| crystal | symmetry | theory | result |
|---|---|---|---|
| D03 AlFe$_{3}$ | - | DFT-PBEsol | unit cell volume 181.4 Å³; number of atoms in the cell 16 |
| anatase-type SnO$_{2}$ | I4$_{1}$/amd, #141 | MACE-MPA-0 (machine-learned potential) | unit cell volume (Z = 4) 169.4 Å³ |